Calculated properties

- LaSe2F (space group No. 2): r2SCAN average volume of lanthanum atoms by Bader partitioning 20.2 Å^3, average volume of selenium atoms by Bader partitioning 31.6 Å^3, average volume of fluorine atoms by Bader partitioning 12.3 Å^3
- AgCoInF6 (space group P-31c): r2SCAN+U average volume of silver atoms by Bader partitioning 20.4 Å^3, average volume of cobalt atoms by Bader partitioning 9.4 Å^3, average volume of indium atoms by Bader partitioning 11.5 Å^3, average volume of fluorine atoms by Bader partitioning 15.1 Å^3
- Ce2CrN3 (space group No. 71): r2SCAN average volume of cerium atoms by Bader partitioning 16.6 Å^3, average volume of chromium atoms by Bader partitioning 11.6 Å^3, average volume of nitrogen atoms by Bader partitioning 12.4 Å^3
- C18H12Br2S4 (space group P21/c): r2SCAN+rVV10 average volume of carbon atoms by Bader partitioning 10.5 Å^3, average volume of hydrogen atoms by Bader partitioning 6.7 Å^3, average volume of sulfur atoms by Bader partitioning 24.9 Å^3, average volume of bromine atoms by Bader partitioning 35.9 Å^3